DFT results

Formula	Space group	Functional	Remark	Magnetic moment per atom [μ_B/atom]
Pt2CuK2O6	C2/m	r²SCAN+U	-	0.09
Nb2Tl5S4Br9	Immm	r²SCAN+rVV10	-	0.00
Ni2CoSc4	I4/mmm	r2SCAN meta-GGA	-	0.24
Ti2AlO5	Cmcm	r²SCAN+U	-	0.12
In5Cu2Ti4	P2/m	r2SCAN meta-GGA	-	0.00
trirutile CoSb2O6	-	BEEF-vdW	in its own antiferromagnetic order	0.00
Co3Ru5	Im-3m	MS-B86bl	doubtful	1.35
CuLiB2S4	I-4	HSE06 hybrid DFT	-	0.00
FeSb2O6	P4_2/mnm	r2SCAN meta-GGA	-	0.46
Zr2MnIr3	R-3m	r2SCAN meta-GGA	-	0.00
GaPtMg2	P6_3/mmc	r2SCAN meta-GGA	-	0.00
Eu2Ru2O7	Fd-3m	r2SCAN meta-GGA	-	1.11